Simulation summary

[r²SCAN+rVV10] rhombohedral In3GaAsSb3 (R3m): V/N = 31 Å³ per atom
[r²SCAN+SOC] Be3Hg2ZnS6 (P3m1): V/N = 19 Å³ per atom